According to HSE06 hybrid DFT, C49 HfGe2 (uniaxial strain ∥ [001]: -1%) has a density of states within about 0.2 eV of the Fermi level of 0.247 states/eV per atom, an energy relative to the unstrained cell of 0.960 meV/atom and a uniaxial stress, positive in tension of -2.002 GPa. According to MACE-MPA-0 (machine-learned potential), Cl at the S position (site 6 of 7) in GeSb4S7 [No. 11] (1 of 28 replaced) (remark: doubtful: it includes the strain energy of another functional's geometry) has a substitution energy of -0.57 eV. According to r2SCAN meta-GGA, PbGe5O12 [No. 3] has an energy of formation of -1.61 eV/atom. At the r²SCAN+rVV10 level, Ba2CaP2 [P21/c] shows a gap slope with pressure of -4.8 meV/GPa, a calculated gap slope with log volume of 0.17 eV, a calculated least direct gap slope with log volume of -0.09 eV and a hydrostatic bulk modulus of 35.9 GPa. According to r²SCAN+rVV10, Pm-3m SrTiO3(110) on P63/mmc AgAlO2(10-10) has a work of separation of 0.852 J/m², a shortest distance across of 1.97 Å and an interface dipole of -1.30 eV. At the HSE06 hybrid DFT level, C9H13NO6 [No. 4] shows a calculated band gap of 7.04 eV. At the r²SCAN+rVV10 level, BiSe2 [No. 12] shows an elastic constant (C11) of 83.5 GPa, an elastic constant (C12) of 40.8 GPa, an elastic constant (C13) of 27.0 GPa, an elastic constant (C22) of 56.4 GPa, an elastic constant (C23) of 39.9 GPa and an elastic constant (C33) of 70.8 GPa. At the HSE06 hybrid DFT level, Ba6Mn5OS15 [No. 20] shows a calculated band gap of 0.53 eV. At the r2SCAN meta-GGA level, KLiPaS3 [No. 63] shows a field gradient Vzz (K) of -0.31 ×10²¹ V/m², a field gradient's asymmetry (K) of 0.83, a quadrupole coupling size (K) of 0.451 MHz, a highest NQR line (K) of 0.250 MHz, a field gradient Vzz (Li) of -0.049 ×10²¹ V/m² and a field gradient's asymmetry (Li) of 0.78. At the r²SCAN+rVV10 level, Ag2InPaI8 [No. 2] shows a mean Bader basin volume (Ag) of 24.6 Å³, a mean Bader basin volume (In) of 29.4 Å³, a mean Bader basin volume (Pa) of 21.1 Å³ and a mean Bader basin volume (I) of 47.4 Å³. At the r2SCAN meta-GGA level, the (100) surface plane of CuAl2AsSe2 [No. 119] (CuAl2AsSe2-terminated, with CuAl2AsSe2 beneath) shows a work function of 4.42 eV. According to r²SCAN+U, NaSrCeF6 [P3] has a nearest neighbours (Na–F) of 2.35 Å, a nearest neighbours (Ce–F) of 2.39 Å and a nearest neighbours (Sr–F) of 2.49 Å. At the HSE06 with spin–orbit coupling level, mobile holes (h⁺) in GeSe2 [No. 72] shows a Seebeck coefficient at 600 K (doping 1e+18 per cm³) of 630 μV/K, a Seebeck coefficient at 600 K (doping 1e+19 per cm³) of 435 μV/K, a Seebeck coefficient at 600 K (doping 1e+20 per cm³) of 263 μV/K and a Seebeck coefficient at 600 K (doping 1e+21 per cm³) of 136 μV/K. At the r²SCAN+U+rVV10 level, ZrMoO4 [No. 141] shows a calculated least direct gap of 3.18 eV. At the r2SCAN meta-GGA level, Co2NiPd6 [No. 69] shows an elastic constant (C11) of 224 GPa, an elastic constant (C12) of 144 GPa, an elastic constant (C13) of 151 GPa, an elastic constant (C22) of 230 GPa, an elastic constant (C23) of 143 GPa and an elastic constant (C33) of 233 GPa. At the r²SCAN+U level, Cs2KMoF6 [No. 225] (remark: the magnetic order is undecided) shows a net moment of 0.30 μB/atom. According to HSE06 hybrid DFT, Ti2CoRuPt2Al2 [No. 21] has a net moment of 0.26 μB/atom. At the v2-sregTM level, FeSi-type PdAl shows a calculated band gap of 0.00 eV. According to r2SCAN meta-GGA, Sc2InN [Cmcm] has an elastic constant (C44) of 90.3 GPa, an elastic constant (C55) of 87.9 GPa and an elastic constant (C66) of 49.3 GPa. At the r2SCAN meta-GGA level, ThFeAsN [No. 129] shows a sizes of spin moments (with spin-orbit coupling, Fe) of 2.89 μB. According to r²SCAN+rVV10, the (10-10) surface of LiCdZnTe3 [P-3m1] has a surface energy of 0.26 J/m2. At the HSEsol level, CaCd15Ge15SiAs32 [P1] shows a calculated band gap of 0.68 eV. At the r2SCAN meta-GGA level, Y2MgCo2 [No. 71] shows a field gradient Vzz (Y) of -3.20 ×10²¹ V/m², a field gradient's asymmetry (Y) of 0.98, a field gradient Vzz (Mg) of 2.10 ×10²¹ V/m², a field gradient's asymmetry (Mg) of 0.24, a quadrupole coupling size (Mg) of 10.1 MHz and a highest NQR line (Mg) of 2.99 MHz. At the vdW-DF3-opt2 level, In2PbBr6 [No. 146] shows an energy of formation of -1.06 eV/atom. At the r²SCAN+rVV10 level, amorphous Ge8Sb31Te31Se30 (at.%) (remark: a learned potential made the glass) shows a density of 5.406 g/cm³, a Young's modulus of 19.463 GPa, a mean coordination of 2.680, a mean bond length of 2.723 Å and a formation energy of -0.095 eV/atom. According to r²SCAN with HSE06 band edges, La at the Sr position in SrSnSi3O9 [No. 188] (growth conditions most conducive to defect formation) (remark: further charges may be stable) has a formation energy with Fermi level at valence band top (charge +1) of -2.83 eV and a formation energy with Fermi level at valence band top (charge -1) of 6.89 eV. At the HSE03 level, Ca2VCrF10 [No. 2] (under 6 GPa pressure) shows a calculated band gap of 3.33 eV. At the r2SCAN meta-GGA level, LaAlH6 [No. 225] shows a volume of 15.9 Å³/atom. According to DFT (PBEsol), NiN [No. 216] has a density of states within about 0.2 eV of the Fermi level of 0.883 states/eV per atom, a mean Fermi velocity of 4.940 10⁵ m/s, a shear modulus (Hill average) of 30.43 GPa, a Young's modulus (Hill average) of 87.57 GPa, an elastic constant C11 of 257.6 GPa and an elastic constant C12 of 228.6 GPa. According to r²SCAN+rVV10, peretaite (CaSb4O4(SO4)2(OH)2·2H2O) has an elastic constant (C11) of 83.8 GPa, an elastic constant (C12) of 13.9 GPa, an elastic constant (C13) of 50.7 GPa, an elastic constant (C22) of 78.4 GPa, an elastic constant (C23) of 23.2 GPa and an elastic constant (C33) of 109 GPa. According to r2SCAN meta-GGA, TlSrVO4 [P212121] (at 300 K) has a cubic forces at classical thermal displacements percent of harmonic of 15, a four phonon percent of heat carrying phonons scattering of 13 and a tunnelling percent of conductivity of 35. At the r²SCAN+rVV10 level, amorphous La83Zr17 oxide (remark: a learned potential made the glass) shows a harmonic heat capacity (100 K) of 0.176 J/(g K), a harmonic heat capacity (150 K) of 0.248 J/(g K), a harmonic heat capacity (200 K) of 0.296 J/(g K), a harmonic heat capacity (250 K) of 0.328 J/(g K), a harmonic heat capacity (300 K) of 0.349 J/(g K) and a harmonic heat capacity (400 K) of 0.374 J/(g K).